Computed values

Within r2SCAN meta-GGA, Cu₁₀Sn₃ with 2 of 6 Sn atoms replaced by Sb is found to have a reaction volume change ΔV/V_0 (elements → compound) of -9.47 %, a heat of formation of 0.0422 eV/atom and a decomposition energy (compound minus competing phases) of 0.0581 eV/atom. Within r2SCAN meta-GGA, NiAl3 with Pt on 2 of 8 Ni sites is found to have a reaction volume change ΔV/V_0 (elements → compound) of -0.172 %, a heat of formation of -0.480 eV/atom and a decomposition energy (compound minus competing phases) of 0.013 eV/atom. Within r2SCAN meta-GGA, Ni₃Al with 2 of 5 Al atoms replaced by Bi (remark: it fails the test of stability) is found to have a reaction volume change ΔV/V_0 (elements → compound) of -14.0 %, a heat of formation of -0.153 eV/atom and a decomposition energy (compound minus competing phases) of 0.102 eV/atom. AuAl2 with Ni on 1 of 7 Au sites was studied in r2SCAN meta-GGA, where its reaction volume change ΔV/V_0 (elements → compound) equals 9.51 %, its heat of formation equals -0.4826 eV/atom and its decomposition energy (compound minus competing phases) equals 0.0088 eV/atom. NiAl with iron occupying 1 out of 10 nickel sites and indium occupying 3 out of 10 aluminum sites was studied in r2SCAN meta-GGA (remark: it fails the test of stability), where its reaction volume change ΔV/V_0 (elements → compound) equals -13.37 %, its heat of formation equals -0.4224 eV/atom and its decomposition energy (compound minus competing phases) equals 0.1068 eV/atom. Co₂Al₉ with 9 of 18 Al atoms replaced by Sn was studied in r2SCAN meta-GGA (remark: it fails the test of stability), where its reaction volume change ΔV/V_0 (elements → compound) equals -6.96 %, its heat of formation equals -0.0420 eV/atom and its decomposition energy (compound minus competing phases) equals 0.2120 eV/atom. PtSn₂ was studied in r2SCAN meta-GGA, where its reaction volume change ΔV/V_0 (elements → compound) equals -3.36 %, its heat of formation equals -151.2 kJ/mol, its decomposition energy (compound minus competing phases) equals -6.9 kJ/mol, its Young's modulus equals 82.4 GPa, its B equals 106 GPa and its shear modulus equals 30 GPa. Within r2SCAN meta-GGA, Cu₁₀Sn₃ with cobalt occupying 10 out of 20 copper sites and zinc occupying 2 out of 6 tin sites (remark: it fails the test of stability) is found to have a reaction volume change ΔV/V_0 (elements → compound) of -6.05 %, a heat of formation of 0.0933 eV/atom and a decomposition energy (compound minus competing phases) of 0.12 eV/atom. Ag₃Sn with gold occupying 5 out of 18 silver sites and antimony occupying 1 out of 6 tin sites was studied in r2SCAN meta-GGA, where its reaction volume change ΔV/V_0 (elements → compound) equals -5.55 %, its heat of formation equals -0.0358 eV/atom and its decomposition energy (compound minus competing phases) equals 0.045 eV/atom. Ni₂Ga with 4 of 8 Ga atoms replaced by Sn was studied in r2SCAN meta-GGA, where its reaction volume change ΔV/V_0 (elements → compound) equals -15.46 %, its heat of formation equals -0.2150 eV/atom and its decomposition energy (compound minus competing phases) equals 0.0716 eV/atom. Within r2SCAN meta-GGA, Cu₁₁Sb₃ with gold occupying 11 out of 22 copper sites and aluminum occupying 3 out of 6 antimony sites (remark: it fails the test of stability) is found to have a reaction volume change ΔV/V_0 (elements → compound) of -4.82 %, a heat of formation of -0.0735 eV/atom and a decomposition energy (compound minus competing phases) of 0.059 eV/atom. Within r2SCAN meta-GGA, Ag₃In is found to have a reaction volume change ΔV/V_0 (elements → compound) of -6.12 %, a heat of formation of -15.88 kJ/mol, a decomposition energy (compound minus competing phases) of 1.72 kJ/mol, a Young's modulus of 61.1 GPa, a B of 91 GPa and a shear modulus of 22 GPa. Within r2SCAN meta-GGA, Pd3In7 is found to have a reaction volume change ΔV/V_0 (elements → compound) of -6.39 %, a heat of formation of -447.7 kJ/mol and a decomposition energy (compound minus competing phases) of -41.6 kJ/mol. Cu₁₀Sn₃ with 2 of 6 Sn atoms replaced by Zn was studied in r2SCAN meta-GGA, where its reaction volume change ΔV/V_0 (elements → compound) equals -6.08 %, its heat of formation equals -0.0081 eV/atom and its decomposition energy (compound minus competing phases) equals 0.0246 eV/atom. Within r2SCAN meta-GGA, Ag₅Zn₈ with 2 of 16 Zn atoms replaced by In is found to have a reaction volume change ΔV/V_0 (elements → compound) of -2.12 %, a heat of formation of -0.0165 eV/atom and a decomposition energy (compound minus competing phases) of 0.021 eV/atom. Cu₆Sn₅ with 2 of 12 Cu atoms replaced by Co was studied in r2SCAN meta-GGA, where its reaction volume change ΔV/V_0 (elements → compound) equals -7.70 %, its heat of formation equals -0.0508 eV/atom and its decomposition energy (compound minus competing phases) equals -0.0036 eV/atom. AuIn₂ with iron occupying 2 out of 7 gold sites and zinc occupying 4 out of 14 indium sites was studied in r2SCAN meta-GGA (remark: it fails the test of stability), where its reaction volume change ΔV/V_0 (elements → compound) equals 3.66 %, its heat of formation equals -0.117 eV/atom and its decomposition energy (compound minus competing phases) equals 0.10 eV/atom. AgIn with gold occupying 2 out of 10 silver sites and zinc occupying 2 out of 10 indium sites was studied in r2SCAN meta-GGA (remark: it fails the test of stability), where its reaction volume change ΔV/V_0 (elements → compound) equals -0.555 %, its heat of formation equals -0.0530 eV/atom and its decomposition energy (compound minus competing phases) equals 0.076 eV/atom. PtGa with 4 of 12 Ga atoms replaced by Al was studied in r2SCAN meta-GGA, where its reaction volume change ΔV/V_0 (elements → compound) equals -11.7 %, its heat of formation equals -0.821 eV/atom and its decomposition energy (compound minus competing phases) equals -0.00023 eV/atom. Ni₃Sn₂ with gold occupying 5 out of 12 nickel sites and zinc occupying 4 out of 8 tin sites was studied in r2SCAN meta-GGA (remark: it fails the test of stability), where its reaction volume change ΔV/V_0 (elements → compound) equals -3.69 %, its heat of formation equals -0.1730 eV/atom and its decomposition energy (compound minus competing phases) equals 0.0595 eV/atom. Ni₅Sb₂ with zinc occupying 10 out of 20 nickel sites and bismuth occupying 2 out of 8 antimony sites was studied in r2SCAN meta-GGA (remark: it fails the test of stability), where its reaction volume change ΔV/V_0 (elements → compound) equals -10.28 %, its heat of formation equals -0.0560 eV/atom and its decomposition energy (compound minus competing phases) equals 0.1534 eV/atom. Within r2SCAN meta-GGA, PdSn₂ is found to have a reaction volume change ΔV/V_0 (elements → compound) of -6.52 %, a heat of formation of -121.5 kJ/mol, a decomposition energy (compound minus competing phases) of -7.2 kJ/mol, a Young's modulus of 89.1 GPa, a B of 93 GPa and a shear modulus of 33 GPa. Within r2SCAN meta-GGA, Ni₁₃In₉ with copper occupying 5 out of 13 nickel sites and bismuth occupying 4 out of 9 indium sites (remark: it fails the test of stability) is found to have a reaction volume change ΔV/V_0 (elements → compound) of -13.52 %, a heat of formation of 0.0473 eV/atom and a decomposition energy (compound minus competing phases) of 0.1484 eV/atom. Within r2SCAN meta-GGA, Au3In is found to have a reaction volume change ΔV/V_0 (elements → compound) of -6.77 %, a heat of formation of -54.32 kJ/mol, a decomposition energy (compound minus competing phases) of 0.60 kJ/mol, a Young's modulus of 60.300 GPa, a B of 126.5 GPa and a shear modulus of 21.2 GPa. Within r2SCAN meta-GGA, CuSn with Co on 2 of 10 Cu sites and In on 2 of 10 Sn sites is found to have a reaction volume change ΔV/V_0 (elements → compound) of -5.94 %, a heat of formation of -0.0196 eV/atom and a decomposition energy (compound minus competing phases) of 0.022 eV/atom. Within r2SCAN meta-GGA, Cu₃Sn is found to have a reaction volume change ΔV/V_0 (elements → compound) of -9.40 %, a heat of formation of -0.76 kJ/mol and a decomposition energy (compound minus competing phases) of 9.24 kJ/mol. Within r2SCAN meta-GGA, CoGa3 with Ag on 1 of 8 Co sites (remark: it fails the test of stability) is found to have a reaction volume change ΔV/V_0 (elements → compound) of -9.23 %, a heat of formation of -0.1165 eV/atom and a decomposition energy (compound minus competing phases) of 0.0542 eV/atom. Within r2SCAN meta-GGA, Cu₁₀Sn₃ with platinum occupying 10 out of 20 copper sites and lead occupying 2 out of 6 tin sites (remark: it fails the test of stability) is found to have a reaction volume change ΔV/V_0 (elements → compound) of -7.11 %, a heat of formation of -0.207 eV/atom and a decomposition energy (compound minus competing phases) of 0.13 eV/atom. Within r2SCAN meta-GGA, Cu10Sn3 with Au on 2 of 20 Cu sites is found to have a reaction volume change ΔV/V_0 (elements → compound) of -8.09 %, a heat of formation of -0.00864 eV/atom and a decomposition energy (compound minus competing phases) of 0.039 eV/atom. Ni₁₃In₉ was studied in r2SCAN meta-GGA, where its reaction volume change ΔV/V_0 (elements → compound) equals -14.6 %, its heat of formation equals -268 kJ/mol, its decomposition energy (compound minus competing phases) equals 119 kJ/mol, its Young's modulus equals 142 GPa, its B equals 141 GPa and its shear modulus equals 53 GPa. Au₅Sn with platinum occupying 4 out of 20 gold sites and lead occupying 1 out of 4 tin sites was studied in r2SCAN meta-GGA (remark: it fails the test of stability), where its reaction volume change ΔV/V_0 (elements → compound) equals -3.13 %, its heat of formation equals -0.0531 eV/atom and its decomposition energy (compound minus competing phases) equals 0.1398 eV/atom. Within r2SCAN meta-GGA, Pt₃In₂ with 2 of 8 In atoms replaced by Pb is found to have a reaction volume change ΔV/V_0 (elements → compound) of -4.14 %, a heat of formation of -0.484 eV/atom and a decomposition energy (compound minus competing phases) of 0.024 eV/atom.